Computed values

Task: estimate the DFT-r2SCAN result for RbK2GdTa2O8 (space group P-3m1).
Answer: ΔEf -2.9 eV per atom